GaF3 (10-14)/cubic HfO2 (110) stack by r2SCAN+rVV10 => work of interfacial separation 2.33 J m-2, shortest distance across the interface 1.89 Å, interfacial dipole 4.19 eV